DFT results

monoclinic AcPaRb2Te4 in P2/m / r2SCAN+rVV10 / net magnetic moment 0.00 μB per formula unit
tetragonal Cu16Ge7PbS32Zn8 in P-4 / r2SCANh / net moment 0.00 μB/formula unit
NaMgPO4 in P21/c / r2SCAN / total spin moment 0.00 μB/formula unit
triclinic K12RuS30Ti11 in P1 / r2SCANh / magnetic moment per formula unit 0.00 μB
tetragonal C2HfZr in P4/mmm / r2SCAN / total spin moment 0.00 μB/formula unit
trigonal Cr5Sn in P-3m1 / PBEsol / magnetic moment 1.95 μB per formula unit
triclinic As12CrInRh2Ru in P-1 / r2SCAN / net moment per formula unit 2.93 μB
La3Ni2Pd2Zn4 in Immm / r2SCAN / magnetic moment 0.00 μB/formula unit